{"formula": "As4GeZn2", "sg": "Pnma", "xc": "DFT-r2SCAN", "largest phonon frequency in the Brillouin zone [cm⁻¹]": 287, "DOS-weighted average phonon frequency ω_av [cm⁻¹]": 163, "Debye temp. (from avg. phonon frequency) [K]": 313, "largest gap in the vibrational density of states (VDOS) [cm⁻¹]": 10, "zero-point energy correction [meV per atom]": 30.4, "c_v at 298 K [J g⁻¹ K⁻¹]": 0.327}
{"formula": "InSn3", "sg": "P-6m2", "xc": "DFT-r2SCAN", "reflectivity (450 nm) [%]": 88, "reflectivity (550 nm) [%]": 87, "reflectivity (633 nm) [%]": 90, "reflectivity (650 nm) [%]": 90}
{"formula": "Ca2PtZn3", "sg": "P63/mmc", "xc": "DFT-r2SCAN", "cell volume per atom [Å³ per atom]": 18.8}
{"formula": "BiPd8Te2", "sg": "C2/m", "xc": "DFT-r2SCAN", "E_form [eV per atom]": -0.27}